First-principles data

Within r2SCAN+rVV10, ZrSnTe3 (space group Pnma) is found to have a lattice thermal conductivity along a at 300 K by the Boltzmann equation in r2SCAN of 0.49 W/(m K), a lattice thermal conductivity along b at 300 K by the Boltzmann equation in r2SCAN of 2.21 W/(m K), a lattice thermal conductivity along c at 300 K by the Boltzmann equation in r2SCAN of 0.46 W/(m K), a free path beyond which half of the heat is carried at 300 K by the Boltzmann equation in r2SCAN of 15.5 nm, a mean lattice thermal conductivity with one isotope of each element at 300 K by the Boltzmann equation in r2SCAN of 1.07 W/(m K) and a share of the heat-carrying phonons' scattering that is by four-phonon collisions at 300 K by the Boltzmann equation in r2SCAN of 15.8 %.
Ga7AlAs8 (space group F-43m) was studied in DFT-r2SCAN, where its lattice thermal conductivity along a at 300 K by the Boltzmann equation in r2SCAN equals 33.46 W/(m K), its lattice thermal conductivity along b at 300 K by the Boltzmann equation in r2SCAN equals 33.46 W/(m K), its lattice thermal conductivity along c at 300 K by the Boltzmann equation in r2SCAN equals 33.46 W/(m K), its free path beyond which half of the heat is carried at 300 K by the Boltzmann equation in r2SCAN equals 322.8 nm, its mean lattice thermal conductivity with one isotope of each element at 300 K by the Boltzmann equation in r2SCAN equals 34.10 W/(m K) and its share of the heat-carrying phonons' scattering that is by four-phonon collisions at 300 K by the Boltzmann equation in r2SCAN equals 9.0 %.